First-principles data

| compound | symmetry | theory | bulk modulus B [GPa] | experiment |
|---|---|---|---|---|
| C4 Nb1 Ta4 | I4/m | DFT-PBEsol | 289 | - |
| Hf1 N2 Y1 | Pmmn | DFT-r2SCAN | 221 | - |
| YNiGa2Al2 | Cmcm | DFT-r2SCAN | 96 | - |
| zinc-blende aluminum phosphide | - | r2SCAN+rVV10 | 92 | bulk modulus = 95 GPa |
| Ba1 In9 Rh2 | P6/mmm | DFT-r2SCAN | 64 | - |
| Ag2 Au1 Ca1 Y2 | I4mm | DFT-PBEsol | 66 | - |
| Ag1 Au2 V1 | P4/mmm | DFT-r2SCAN | 130 | - |
| YAg7Al5 | Imm2 | DFT-r2SCAN | 101 | - |
| rock-salt sodium bromide | - | PET-OMAD, Reuss's bound at 300 K, on a structure that the potential relaxed and DFT didn't | 18 | bulk modulus = 20 GPa (NaCl type) |
| O8 S1 Sb2 Te1 | P-1 | DFT-r2SCAN | 39 | - |
| Y3CoZn | P-1 | DFT-r2SCAN | 51 | - |
| ordered InSe2.5S0.5 | P1 | rVV10 | 24 | - |
| La1 Ni2 Zn1 | R-3m | DFT-r2SCAN | 87 | - |
| Al1 Mg2 N4 Sb1 | Pmn21 | DFT-r2SCAN | 147 | - |
| Hf2 N6 Nb1 Sc3 | C2/m | DFT-PBEsol | 253 | - |
| Ca5 In6 Sc1 | Immm | DFT-r2SCAN | 42 | - |
| Al3 Ga3 Ni2 Ru4 | I4/mmm | DFT-r2SCAN | 203 | - |
| Co6 Li1 P4 | P-6m2 | DFT-r2SCAN | 210 | - |
| I12 Pt1 Tb7 | R-3 | r2SCAN+rVV10 | 24 | - |
| ScMgAu2Al2 | P-3m1 | DFT-r2SCAN | 96 | - |
| Al2 Fe1 Ge1 | P42/mnm | DFT-r2SCAN | 116 | - |
| Cu5 Fe1 S9 Zn3 | P31m | DFT-r2SCAN | 83 | - |
| Ag3 Au1 Ga2 In2 Te8 | P2 | r2SCAN+rVV10 | 49 | - |
| Co3 Nb4 | P6/mmm | DFT-HSE06 | 229 | - |